As2 Ba1 (Pc), positive charge carriers (holes) by HSE06 with spin–orbit coupling → thermopower at 300 K for a doping level of 1e+18 cm⁻³ 640 uV/K, thermopower at 300 K for a doping level of 1e+19 cm⁻³ 442 uV/K, thermopower at 300 K for a doping level of 1e+20 cm⁻³ 251 uV/K, thermopower at 300 K for a doping level of 1e+21 cm⁻³ 88 uV/K
Cs2SiF6 (Fm-3m), electrons by r2SCAN with spin–orbit coupling → thermopower at 300 K for a doping level of 1e+18 cm⁻³ -410 uV/K, thermopower at 300 K for a doping level of 1e+19 cm⁻³ -219 uV/K, thermopower at 300 K for a doping level of 1e+20 cm⁻³ -72 uV/K
rhombohedral potassium niobate, positive charge carriers (holes) by r2SCAN with spin–orbit coupling → thermopower at 300 K for a doping level of 1e+18 cm⁻³ 752 uV/K, thermopower at 300 K for a doping level of 1e+19 cm⁻³ 554 uV/K, thermopower at 300 K for a doping level of 1e+20 cm⁻³ 357 uV/K, thermopower at 300 K for a doping level of 1e+21 cm⁻³ 166 uV/K
Hf1 Mg1 N2 (I41/amd), electrons in the conduction band by HSE06 with spin–orbit coupling → thermopower at 300 K for a doping level of 1e+18 cm⁻³ -363 uV/K, thermopower at 300 K for a doping level of 1e+19 cm⁻³ -176 uV/K, thermopower at 300 K for a doping level of 1e+20 cm⁻³ -50 uV/K